DFT results

According to r2SCAN, Ca2Rh4CuAs3 (P-4m2) has an elastic constant (C11) of 166 GPa, an elastic constant (C12) of 102 GPa, an elastic constant (C13) of 121 GPa, an elastic constant (C33) of 190 GPa, an elastic constant (C44) of 37.9 GPa and an elastic constant (C66) of 48.8 GPa.

At the r2SCAN level, TlZnAsO4 (P2_1) shows an elastic constant (C11) of 67.0 GPa, an elastic constant (C12) of 27.7 GPa, an elastic constant (C13) of 35.9 GPa, an elastic constant (C22) of 85.3 GPa, an elastic constant (C23) of 27.8 GPa and an elastic constant (C33) of 50.7 GPa.

At the r2SCAN level, Ni3MoTe4 (P-43m) shows an elastic constant (C11) of 75.1 GPa, an elastic constant (C12) of 30.9 GPa and an elastic constant (C44) of 18.8 GPa.

At the r2SCAN level, CaLaZn2 (Fm-3m) shows an elastic constant (C11) of 72.0 GPa, an elastic constant (C12) of 31.2 GPa and an elastic constant (C44) of 32.4 GPa.

According to r2SCAN, NdIrP (I4_1md) has an elastic constant (C11) of 192 GPa, an elastic constant (C12) of 108 GPa, an elastic constant (C13) of 126 GPa, an elastic constant (C33) of 240 GPa, an elastic constant (C44) of 48.9 GPa and an elastic constant (C66) of 61.1 GPa.

At the r2SCAN level, TiSnBi (Fddd) shows an elastic constant (C11) of 139 GPa, an elastic constant (C12) of 56.3 GPa, an elastic constant (C13) of 44.6 GPa, an elastic constant (C22) of 131 GPa, an elastic constant (C23) of 53.8 GPa and an elastic constant (C33) of 163 GPa.

According to r2SCAN+rVV10, C12H16K2N12O16Zn (C2/m) has an elastic constant (C46) of 0.5 GPa.

According to r2SCAN, Sr5NbN4F2 (Amm2) has an elastic constant (C11) of 116 GPa, an elastic constant (C12) of 49.6 GPa, an elastic constant (C13) of 36.5 GPa, an elastic constant (C22) of 97.0 GPa, an elastic constant (C23) of 38.0 GPa and an elastic constant (C33) of 144 GPa.